DFT results

compound	symmetry	system	theory	result
scheelite ZrGeO4	-	-	r2SCAN+D3	calculated smallest direct band-gap energy Eg,dir 4.76 eV
Ni8Ir	I4/mmm	(301) surface, ending in Ni8Ir over Ni8Ir	r²SCAN	local moment on the nickel atoms nearest the surface 0.89 μB; local moment on the iridium atoms nearest the surface 0.85 μB
CaCoRuAs2	I-4m2	-	r²SCAN	optical reflectivity R at 450 nm 37 %; optical reflectivity R at 550 nm 49 %; optical reflectivity R at 633 nm 54 %; optical reflectivity R at 650 nm 54 %
Sc2IrAg	Fm-3m	-	r²SCAN	stiffness coefficient c11 170 GPa; stiffness coefficient c12 113 GPa; stiffness coefficient c44 50.8 GPa